Computed values

Within DFT-r2SCAN, Y2Ni5B4 (space group C2/m) is found to have a bulk modulus of 168 GPa. Within DFT-HSE06, a Cu_i center in CuBSe2 (space group Pna2_1) is found to have a transition level above valence band (+1/0) of 1.82 eV and a transition level below conduction band (+1/0) of 0.79 eV.